With r2SCAN meta-GGA, we obtain for Ca9Mn2N8 (Cm, monoclinic) a distance to the convex hull of 84 meV atom⁻¹, a cohesion energy of 4.29 eV atom⁻¹ and a volumetric mass density of 3.01 g/cm³.
Calculations on CsPbNiF6 (P312) with r²SCAN+U yield a distance to the convex hull of 128 meV atom⁻¹, a volumetric mass density of 4.63 g/cm³ and a DFT+SOC formation energy of -2.371 eV atom⁻¹.
Calculations on C2H8AgClN2O4 (P21/c, monoclinic) with r²SCAN+rVV10 yield a distance to the convex hull of 617 meV atom⁻¹, a cohesion energy of 3.54 eV atom⁻¹ and a volumetric mass density of 2.73 g/cm³.
With r²SCAN+rVV10, we obtain for C32H28CaO14PbS4 (C2/m) a distance to the convex hull of 217 meV atom⁻¹, a cohesion energy of 5.04 eV atom⁻¹, a volumetric mass density of 2.03 g/cm³ and a DFT+SOC formation energy of -0.418 eV atom⁻¹.
With r²SCAN+rVV10, we obtain for Br8Cs3Na3Pb (R-3m, rhombohedral) a distance to the convex hull of 54 meV atom⁻¹, a cohesion energy of 3.09 eV atom⁻¹, a volumetric mass density of 3.98 g/cm³ and a DFT+SOC formation energy of -1.692 eV atom⁻¹.
Calculations on CrO4Y (I4122, tetragonal) with r²SCAN+U yield a distance to the convex hull of 0.0 meV atom⁻¹ and a volumetric mass density of 4.31 g/cm³.
Calculations on RbSe3SiTl (C2/m, monoclinic) with r²SCAN+rVV10 yield a distance to the convex hull of 0.0 meV atom⁻¹, a cohesion energy of 3.54 eV atom⁻¹, a volumetric mass density of 5.00 g/cm³ and a DFT+SOC formation energy of -0.834 eV atom⁻¹.
With r²SCAN+U, we obtain for Na3CoSc3O8 (R-3m) a distance to the convex hull of 52 meV atom⁻¹ and a volumetric mass density of 3.65 g/cm³.
Calculations on C16H8Cl2N2O2S2 (P-1, triclinic) with r²SCAN+rVV10 yield a distance to the convex hull of 279 meV atom⁻¹, a cohesion energy of 5.31 eV atom⁻¹ and a volumetric mass density of 1.83 g/cm³.
Calculations on Cr2K2Se6U (C2/m, monoclinic) with r²SCAN+rVV10 yield a distance to the convex hull of 22 meV atom⁻¹, a cohesion energy of 4.11 eV atom⁻¹, a volumetric mass density of 5.05 g/cm³ and a DFT+SOC formation energy of -1.246 eV atom⁻¹.
With r²SCAN+rVV10, we obtain for HfLi2Rb2Te4 (C222, orthorhombic) a distance to the convex hull of 2 meV atom⁻¹, a cohesion energy of 3.58 eV atom⁻¹, a volumetric mass density of 4.61 g/cm³ and a DFT+SOC formation energy of -1.175 eV atom⁻¹.
Calculations on BiCl6KV (P-31c, trigonal) with r²SCAN+U+rVV10 yield a distance to the convex hull of 27 meV atom⁻¹, a volumetric mass density of 3.25 g/cm³ and a DFT+SOC formation energy of -1.504 eV atom⁻¹.